DFT results

crystal  space group  system  theory  result
K2Zn6O7  P42/mnm  -  r²SCAN shifted to the HSE06 gap  refractive index at long wavelengths 1.88; electronic permittivity 3.53; refractive index at 589 nm 1.94; birefringence at long wavelengths 0.006; birefringence at 589 nm 0.027; onset of direct absorption at 1 per μm 2.70 eV
MgSc5N6  C2/m  -  DFT-r2SCAN  elastic constant (C46) -8.9 GPa
HgZn4S5  I-4m2  -  PET-MAD-S 1.6+D3(BJ) (machine-learned potential)  lowest optical phonon at the zone centre (negative if imaginary) 21.25 cm⁻¹
La6Ge3SeS2  C2/m  -  r²SCAN+rVV10  field gradient Vzz (Se) -3.10 ×10²¹ V/m²; field gradient's asymmetry (Se) 0.27; field gradient Vzz (S) -1.35 ×10²¹ V/m²; field gradient's asymmetry (S) 0.12; quadrupole coupling size (S) 2.27 MHz; highest NQR line (S) 1.14 MHz
Rb3Cr2US6  C2/m  -  DFT-r2SCAN  sizes of spin moments (with spin-orbit coupling, Cr) 3.14 μB; sizes of spin moments (with spin-orbit coupling, U) 2.03 μB; net spin moment (with spin-orbit coupling) 8.88 μB per formula unit
NaSrTaWO6  P4mm  (100) surface  DFT-r2SCAN  surface energy 1.27 J/m2
NaGe  P21/c  -  DFT-r2SCAN  mean electron effective mass 0.31 m_e
Mg2TeSe  P3m1  -  r²SCAN+rVV10  formation energy -1.22 eV/atom
(110) TiMnCo4Ge2 surface  I4_1/amd  -  DFT-r2SCAN  work function 4.47 eV
PbSi3  P3m1  -  DFT-r2SCAN  density of states within about 0.4 eV of the Fermi level 0.169 states/eV per atom
BaSiO3  P2_12_12_1  -2.4% biaxial strain in the (100) plane  GLLB-SC  computed band gap 8.78 eV
La2GeS5  Pbam  -  DFT-r2SCAN  sunlight absorbed by an opaque piece 71 %; daylight through a 10 nm film 61 %; width of hyperbolic range 0.00 eV; mean interband ε2 from 800 to 2500 nm 4.3
Cs2Pb(SeO3)2  R-3m  -  r²SCAN shifted to the HSE06 gap  refractive index at 589 nm (across c) 1.93; refractive index at 589 nm (along c) 1.80
CrTi(PO4)2  P1  -  r²SCAN+U  electrons per atom (filled shells, Cr 3d) 4.2; band centre from the valence band top (filled shells, Cr 3d) -2.67 eV; electrons per atom (filled shells, Ti 3d) 2.0; band centre from the valence band top (filled shells, Ti 3d) -5.64 eV; electrons per atom (filled shells, P 3p) 1.0; band centre from the valence band top (filled shells, P 3p) -7.73 eV
SnGe5  P-3m1  neutral Sn vacancy, 36-atom cell  DFT-PBEsol  density of states within about 0.4 eV of the Fermi level 0.197 states/eV per atom
Cd2Sn2SbP3  C2  Li on Cd's site  r²SCAN+rVV10 with HSE06 band edges  transition level above valence band (0/-1) 0.03 eV; transition level below conduction band (0/-1) 0.78 eV